First-principles data

CsGdFeO3 (space group P21/m) by r2SCAN+U → b-axis hole effective mass 2.4 m₀, hole effective mass along a 3.5 m₀
Ti2Ru3Sb2 (space group R3m) by r²SCAN → m* of holes parallel to the (001) plane 0.80 m₀, hole effective mass along [001] 0.39 m₀
K2GeO2S (space group C2/m) by r²SCAN → hole effective mass m_h* at 10° from the (001) normal 2.2 m₀, hole effective mass at 10 degrees from the crystallographic a direction 5.2 m₀, b-axis hole effective mass 10 m₀
UV2O6 (space group P42/mnm) by r2SCAN+U → m* of holes parallel to the (001) plane 3.7 m₀, hole effective mass along [001] 3.2 m₀
Ac2MgZrO6 (space group P21/c) by r²SCAN → b-axis hole effective mass 3.0 m₀, hole effective mass at 12° from the c axis 3.2 m₀, m_h* (12° from a*) 6.4 m₀
Ca3MnCl8 (space group R-3m) by r2SCAN+U+rVV10 → m* of holes parallel to the (001) plane 3.0 m₀, hole effective mass along [001] 2.2 m₀
In2S3 (space group Cm) by r2SCAN+rVV10 → hole effective mass m_h* at 6° from the (001) normal 0.37 m₀, b-axis hole effective mass 2.3 m₀, hole effective mass at 6 degrees from the crystallographic a direction 3.5 m₀
ordered Cs0.25Na0.75I (space group Cmmm) by r2SCAN+rVV10 → hole effective mass along a 1.0 m₀, hole effective mass along [001] 3.0 m₀, b-axis hole effective mass 5.4 m₀
Tl2GeS3 (space group P-1) by r2SCAN+rVV10 → hole effective mass at 9 degrees from the crystallographic a direction 0.50 m₀, hole effective mass m_h* at 19° to the [10−1] axis 0.76 m₀, effective mass of holes at 9° to the ac-plane normal 3.6 m₀
C12H14Cl2N2O2 (space group C2/c) by r2SCAN+rVV10 → hole effective mass m_h* at 8° from the (001) normal 2.4 m₀, hole effective mass at 8 degrees from the crystallographic a direction 6.7 m₀, b-axis hole effective mass 44 m₀
Sr4GeN4 (space group P21/c) by r²SCAN → b-axis hole effective mass 3.7 m₀, hole effective mass m_h* at 20° to the [101] axis 6.7 m₀, hole effective mass m_h* at 9° to the [10−1] axis 12 m₀
CsPbHoBr6 (space group P312) by r2SCAN+rVV10 → m* of holes parallel to the (001) plane 4.4 m₀, hole effective mass along [001] 10 m₀